First-principles data

formula, symmetry, functional, result, measured
C14 HfFe₂, "P6₃/mmc, No. 194", DFT (r2SCAN), magnetic moment 1.23 μ_B/atom, "HfFe2 (MgCu2 type, Fd-3m): saturation moment per atom 0.973 μB"
Ir1 Np1 O6 Sr1, "P3̄1c, No. 163", hybrid DFT (HSE06), calculated band gap 1.62 eV, -
Co1 Cu2 Ni1, "Imm2, No. 44", EAM (force field), bulk elastic modulus 133 GPa, -
C₁₇H₁₄O₆S, "P1̄, No. 2", r2SCAN+rVV10, electron density-of-states effective mass 5.2 m_0; effective density of states in the conduction band at room temperature 3e+20 cm⁻³; energy separation between the two lowest conduction bands 0.46 eV; hole effective mass 12 m_0; valence band DOS mass 9.3 m_0; N_v at room temperature 7.1e+20 cm⁻³, -